Compound & Space group & Case & Functional & Result \\
\hline
Ba₃As₁₄ & P2₁/c, No. 14 & As-site Se (Se_As), site 4e at 0.39 0.56 0.82 & r2SCAN+rVV10 with HSE06 band edges & transition level above valence band (+1/0) 1.00 eV; transition level below conduction band (+1/0) 0.76 eV; transition level above valence band (0/-1) 1.32 eV; transition level below conduction band (0/-1) 0.43 eV \\
Ca₃PtO₆ & R3̄, No. 148 & at 300 K & r2SCAN & frequency below which heat is carried in 100 nm grains (50%) 68 cm-1; frequency below which heat is carried in 100 nm grains (90%) 182 cm-1 \\